Ta₂PdS₅ (C2/m) by r2SCAN meta-GGA -> mean Bader charge (Pd) 0.30 e, mean Bader charge (Ta) 1.91 e, mean Bader charge (S) -0.82 e
Ni4In (I4/m) by r2SCAN meta-GGA -> elastic constant (C11) 240 GPa, elastic constant (C12) 118 GPa, elastic constant (C13) 147 GPa, elastic constant (C33) 226 GPa, elastic constant (C44) 91.9 GPa, elastic constant (C66) 55.1 GPa
CsSr₂Cl₅ (Immm) by r²SCAN+rVV10 -> energy above hull 28 meV/atom, cohesive energy 4.18 eV/atom, density 3.29 g/cm³
Cs₃AsO₃ (P2₁3) by HSE06 hybrid DFT -> calculated band gap 4.37 eV